Computed values

Crystal & Space group & Method & Magnitude of the Mo quadrupole coupling constant [MHz] & Maximum molybdenum nuclear quadrupole resonance (NQR) frequency [MHz] & Main component V_zz of the EFG tensor at Ge [×10²¹ V/m²] & EFG asymmetry parameter η at the Ge site & Magnitude of the Ge quadrupole coupling constant [MHz] & Maximum germanium nuclear quadrupole resonance (NQR) frequency [MHz] \\
\hline
Ti2MoGe & P4/mmm & DFT (r2SCAN) & 4.57 & 1.37 & -3.35 & 0.00 & 15.9 & 2.64 \\